## Rb2Mg5As4 [Cmcm], O on As's site, site 8f at 0 0.27 0.1
r2SCAN+rVV10 with HSE06 band edges results
no-phonon line energy for hole trapping by the defect in charge state 0: 1.46 eV
reorganization energy for hole capture by the q = 0 defect: 0.43 eV
average phonon energy for hole capture in charge state 0: 34 meV
Huang–Rhys factor S (lower bound, hole capture, q = 0): 12.6
classical energy barrier for hole capture by multiphonon emission at charge 0: 0.62 eV
luminescence peak if a centre of charge 0 captures a hole radiatively: 1.03 eV